| Compound | Space group | Theory | Remark | Onset of direct absorption at 1 per μm [eV] | Calculated onset above band gap [eV] | Onset of direct absorption at 10 per μm [eV] | Direct absorption at 589 nm [per μm] | Efficiency of an ideal solar cell 0.5 μm thick by direct absorption [%] |
|---|---|---|---|---|---|---|---|---|
| FrAsBrF3 | C2/m, no. 12 | r2SCAN shifted to the HSE06 gap | - | 5.03 | 0.03 | 5.41 | 0.00 | 0.0 |
| C8H21NO4S | P-1, no. 2 | r2SCAN+rVV10 shifted to the HSE06 gap | - | 8.71 | 0.98 | 9.20 | 0.00 | 0.0 |
| TlLiCsBr3 | P21/m, no. 11 | r2SCAN+rVV10 shifted to the HSE06 gap | - | 4.65 | 0.24 | 4.98 | 0.00 | 0.0 |
| LuRaF5 | C2/c, no. 15 | r2SCAN shifted to the HSE06 gap | - | 9.27 | 0.26 | 10.12 | 0.00 | 0.0 |
| MnCdI4 | C2/m, no. 12 | r2SCAN+U+rVV10 shifted to the HSE06 gap | - | 3.51 | 0.61 | 4.12 | 0.00 | 1.4 |
| Tutton salt K2Cu(SO4)2·6H2O | - | r2SCAN shifted to the HSE06 gap | - | 5.87 | 1.35 | 9.88 | 0.00 | 0.0 |
| TbLiP4O12 | C2/c, no. 15 | r2SCAN shifted to the HSE06 gap | 4f levels left out | 8.61 | 0.49 | 8.94 | 0.00 | 0.0 |
| SnFeTl2Cl6 | P-1, no. 2 | r2SCAN+U+rVV10 shifted to the HSE06 gap | - | 3.50 | 0.10 | 3.68 | 0.00 | 1.2 |
| SnMnTl2F6 | R-3, no. 148 | r2SCAN+U shifted to the HSE06 gap | - | 3.35 | 0.18 | 4.22 | 0.00 | 1.8 |
| RbCrF6 | R-3 | r2SCAN+U shifted to the HSE06 gap | - | 2.94 | 0.11 | 4.52 | 0.00 | 2.6 |
| Ti5Bi4Sr2O18 | P1, no. 1 | r2SCAN shifted to the HSE06 gap | - | 4.38 | 0.49 | 4.88 | 0.00 | 0.0 |
| K2Na3AuO4 | C2/m | r2SCAN shifted to the HSE06 gap | - | 3.79 | 0.51 | 4.56 | 0.00 | 0.4 |
| PtAg3F7 | Cm, no. 8 | r2SCAN shifted to the HSE06 gap | - | 3.25 | 0.44 | 3.49 | 0.00 | 2.4 |
| C36H34N2NiO6 | P-1, no. 2 | r2SCAN+rVV10 shifted to the HSE06 gap | - | 2.95 | 0.29 | 3.00 | 0.00 | 4.1 |
| NaRbPoCl6 | P312, no. 149 | r2SCAN+rVV10 shifted to the HSE06 gap | - | 4.60 | 0.01 | 4.67 | 0.00 | 0.0 |
| KAgSn2Br6 | P1 | r2SCAN+rVV10 shifted to the HSE06 gap | - | 3.18 | 0.00 | 3.54 | 0.00 | 2.9 |
| C9H7AgBF4N7 | P21/m, no. 11 | r2SCAN+rVV10 shifted to the HSE06 gap | - | 3.99 | 0.81 | 4.49 | 0.00 | 0.6 |
| C9H10N2 | P21, no. 4 | r2SCAN+rVV10 shifted to the HSE06 gap | - | 5.13 | 0.17 | 5.39 | 0.00 | 0.0 |
| Na3VSi4O11·H2O | P-1 | r2SCAN+U shifted to the HSE06 gap | - | 3.55 | 0.15 | 5.94 | 0.00 | 0.5 |
| β-ThSiO4 | - | r2SCAN shifted to the HSE06 gap | - | 7.10 | 0.18 | 7.33 | 0.00 | 0.0 |
| C18H12Cl3OP | P-1, no. 2 | r2SCAN+rVV10 shifted to the HSE06 gap | - | 4.51 | 0.03 | 4.83 | 0.00 | 0.0 |
| CsRbPtH2 | R3m | r2SCAN shifted to the HSE06 gap + SOC | - | 2.91 | 0.14 | 3.29 | 0.00 | 5.2 |
| Ba2GeS4 | P21/m, no. 11 | r2SCAN+rVV10 shifted to the HSE06 gap | - | 3.52 | 0.03 | 4.29 | 0.00 | 1.1 |
| PbBaI4 | C2/m, no. 12 | r2SCAN shifted to the HSE06 gap + SOC | - | 2.86 | 0.09 | 3.17 | 0.00 | 6.0 |
| TlPHS3 | C2/m, no. 12 | r2SCAN shifted to the HSE06 gap | - | 3.54 | 0.50 | 4.20 | 0.00 | 1.0 |
| KAsO3 | P-1, no. 2 | r2SCAN shifted to the HSE06 gap | - | 5.75 | 0.38 | 6.30 | 0.00 | 0.0 |
| Ba2Nd2Fe4O11 | Cmmm | r2SCAN+U shifted to the HSE06 gap | 4f levels left out | 3.64 | 0.29 | 3.79 | 0.00 | 0.7 |
| HgGeWO6 | P312 | r2SCAN shifted to the HSE06 gap | - | 3.72 | 0.65 | 4.15 | 0.00 | 0.5 |
| NiMgBaF6 | P-31c, no. 163 | r2SCAN+U shifted to the HSE06 gap | - | 6.60 | 0.03 | 8.25 | 0.00 | 0.0 |